First-principles data

[PET-MAD-S 1.6 (machine-learned potential)] La3YTe4F4 (space group P2/m): volume of the conventional unit cell (Z = 1) = 327.6 Å³
[DFT-HSE06] Ti6HfNb2In3 (space group Cmmm): unit cell volume (24 atoms) = 448.1 Å³, volume per atom = 18.67 Å³
[DFT-PBEsol] YB5C (space group P4mm): cell volume V (7 atoms) = 66.99 Å³, volume per atom = 9.571 Å³
[DFT-r2SCAN] B6AsP3Sb2 (space group P1): volume of the conventional unit cell = 166.8 Å³, number of formula units Z = 1
[DFT-r2SCAN] Na4LiInO4 (space group Pmmn): volume of the conventional unit cell (Z = 2) = 282.4 Å³
[DFT-r2SCAN] TiNbVTaO8 (space group Pm): cell volume = 135.3 Å³, number of formula units Z = 1, volume per atom = 11.27 Å³
[DFT-r2SCAN] Mg3Ni5Ga2H3 (space group Pmmm): cell volume V = 137.9 Å³, number of formula units Z = 1
[r2SCAN+rVV10] SrZrTe3 (space group Pnma): unit cell volume = 638.2 Å³, number of atoms in the cell = 20, volume per atom = 31.91 Å³
[PET-OMAD-S (machine-learned potential)] Hf3TiC4 (space group Pm-3m): volume of the conventional unit cell (8 atoms) = 93.95 Å³
[r2SCAN+rVV10] CsKPd2Se4 (space group C2221): unit cell volume = 1841 Å³, number of formula units Z = 8
[DFT-r2SCAN] LaZrO2N (space group Pnma): volume of the conventional unit cell (Z = 4) = 281.6 Å³, volume per atom = 14.08 Å³
[DFT-PBE] bracewellite (HCrO2): unit-cell volume (Z = 4) = 132.7 Å³, volume per atom = 8.296 Å³
[PET-MAD-S 1.6 (machine-learned potential)] Ge2Mg2SeS2Te (space group Cm): unit cell volume (16 atoms) = 354.7 Å³
[r2SCAN+rVV10] Ti5Ru4Rh (space group P4/mmm): volume of the conventional unit cell = 143.5 Å³, number of atoms in the cell = 10
[PET-MAD-S 1.6 (machine-learned potential)] Pb4HgTe5 (space group I4/mmm): volume of the conventional unit cell = 680.0 Å³, number of formula units Z = 2
[vdW-DF-cx] Ti2ZnN (space group P63/mmc): unit cell volume = 102.9 Å³, number of formula units Z = 2
[DFT-PBEsol] Zr4N2AsSb (space group P-6m2): unit cell volume = 129.5 Å³, number of atoms in the cell = 8
[r2SCAN+D3(BJ)] ScBiSe3 (space group Cm): volume of the conventional unit cell (Z = 2) = 263.3 Å³
[r2SCAN+rVV10] BaS3 (space group P-421m): volume of the unit cell = 196.6 Å³, number of atoms in the cell = 8, volume per atom = 24.57 Å³
[r2SCAN+rVV10] HfGe (space group Cmcm): conventional cell volume (Z = 4) = 143.4 Å³
[SevenNet-0 (machine-learned potential)] Al2AsSb (space group Ima2): cell volume = 850.7 Å³, number of formula units Z = 8
[DFT-PBEsol] Lu2O2Te (space group Amm2): volume of the unit cell = 187.7 Å³, number of atoms in the cell = 10
[BLYP] kesterite Cu2ZnGeS4 (space group I-4): volume of the conventional unit cell (16 atoms) = 326.2 Å³
[r2SCAN+rVV10] Cd2Zn5Fe2S10 (space group P21): cell volume (Z = 2) = 793.4 Å³, volume per atom = 20.88 Å³